Simulation summary

HSEsol predicts that monoclinic TaNi3 has a net moment of 0.00 μB/formula unit.

vdW-DF3-opt2 gives Ac2AsBr2 [P-3m1] a net moment of 0.00 μB/formula unit.

r2SCAN+rVV10 gives KMnSbI6 [P312] (remark: other calculations of this phase find no net moment) a net moment of 5.00 μB/formula unit.

GAM gives Mn3S2Te [P63mc] (remark: another spin order may be lower) a net moment of 14.99 μB/formula unit.

TPSSh gives KY2FeO6 [R-3] (remark: another spin order may be lower) a net moment of 3.0 μB/formula unit.

LDA predicts that PtCo3SiS2 [R-3m] (remark: another spin order may be lower) has a net moment of 1.30 μB/formula unit.

r2SCAN+rVV10 predicts that hexagonal GdInO3 (remark: the magnetic order is undecided) has a net moment of 2.33 μB/formula unit.

r2SCAN gives ZrZnInAl [Pmmm] a net moment of 0.00 μB/formula unit.

r2SCAN+U predicts that Cs2NiFeO4 [P2221] has a net moment of 0.00 μB/formula unit.

HSEsol gives Ga15AlTe8Se32 [I-4] a net moment of 0.00 μB/formula unit.

SCAN predicts that Ca3Fe2O5I2 [I4/mmm] (remark: other calculations of this phase find no net moment) has a net moment of 9.45 μB/formula unit.

PBEsol gives HfTiCoIn [P4mm] (remark: doubtful) a net moment of 0.78 μB/formula unit.

r2SCAN gives SrMnO2 [Cmcm] a net moment of 2.0 μB/formula unit.

r2SCAN gives Cu2SiSe2S [Cmc21] a net moment of 0.00 μB/formula unit.

MS-B86bl predicts that CaFeBiHfO6 [R3] (remark: not the ground state) has a net moment of 5.0 μB/formula unit.

r2SCAN predicts that Sc2SnC MAX phase has a net moment of 0.00 μB/formula unit.

r2SCAN+rVV10 gives Ni2TeS [P4/nmm] a net moment of 0.00 μB/formula unit.

r2SCAN+U predicts that Ba5Ti4TaO15 [Cmmm] has a net moment of 1.0 μB/formula unit.

PBEsol predicts that CoBC [P-6m2] (remark: another spin order may be lower) has a net moment of 1.65 μB/formula unit.

LDA gives VW3O8 [Immm] (remark: another spin order may be lower) a net moment of 0.62 μB/formula unit.

r2SCAN0 predicts that half-Heusler MnIrSn (remark: in its own antiferromagnetic order) has a net moment of 0.00 μB/formula unit.

r2SCAN predicts that Nb12SnGe2Te [Fm-3] has a net moment of 1.05 μB/formula unit.

r2SCAN+D4 predicts that SiAs [P-3m1] has a net moment of 0.00 μB/formula unit.

PBE predicts that monoclinic KOH [P21] has a net moment of 0.00 μB/formula unit.

r2SCAN gives Ta2NiRu [Cmcm] (remark: the magnetic order is undecided) a net moment of 0.23 μB/formula unit.

LDA gives MnCo4Ni2 [Cm] (remark: another spin order may be lower) a net moment of 4.63 μB/formula unit.

r2SCAN gives LiRh2P2 [I4/mmm] a net moment of 0.00 μB/formula unit.

r2SCAN gives Fe3AlH [Pm-3m] a net moment of 7.32 μB/formula unit.

r2SCAN+rVV10 predicts that Ir4TeSe5 [P21212] has a net moment of 0.00 μB/formula unit.

r2SCAN predicts that WRh2Zn [I4/mmm] has a net moment of 0.00 μB/formula unit.

PBE predicts that NbSe2Cl2 [P-1] has a net moment of 0.00 μB/formula unit.

PBE+U gives FeCrVO7 [R3] a net moment of 0.00 μB/formula unit.